Ra₄CaMn₂MoO₁₂ (R3m) by r²SCAN+U → electron mass m* in the basal (ab) plane 5.1 m_e, electron m* (∥ c) 46 m_e
K₂PuF₆ (Immm) by r2SCAN → a-axis electron effective mass 5.2 m_e